GGA-PBEsol gives Co₃Ga (space group Fm3̄m) a magnetic moment per atom of 0.98 μB/atom.
r²SCAN gives NiRu4Ga5 (space group P4/mmm) a ħω_p (intraband, unscreened) of 5.73 eV, a smallest eigenvalue of the unscreened plasma frequency tensor of 4.36 eV, a lowest plasmon energy ħω_pl of 20.26 eV, a solar energy absorption of an opaque layer of 40 %, a luminous transmittance of a 10 nm thick film of 38 % and a width of the energy range where the principal components of Re ε differ in sign of 0.00 eV.
r2SCAN with HSE06 band edges gives a Cu antisite on the Nb site (CuNb) in CuNbO₃ (space group P2₁/c) (remark: further charges may be stable) an E_ZPL (hole capture, initial charge -3) of 1.26 eV, a Franck–Condon relaxation energy on hole trapping by the -3 charge state of 0.22 eV and an emission maximum assuming radiative hole capture by a center of charge -3 of 1.04 eV.
r2SCAN shifted to the HSE06 gap predicts that BaTa2O3(AsO4)2 (space group R-3m) has a direct absorption edge (α = 1 μm⁻¹) of 4.74 eV, a calculated absorption threshold measured from the band-gap energy of 0.32 eV, a direct absorption edge (α = 10 μm⁻¹) of 5.49 eV, a direct contribution to the absorption coefficient at 589 nm of 0.00 per μm and a limiting efficiency of a 0.5-micrometre-thick solar cell based on the direct absorption spectrum of 0.0 %.